Calculated properties

crystal, symmetry, method, net moment [μB per atom]
LiCaVO₄, "Ima2, no. 46", r²SCAN, 0.00
TcRh, "R3̄m, no. 166", GGA-PBEsol, 0.00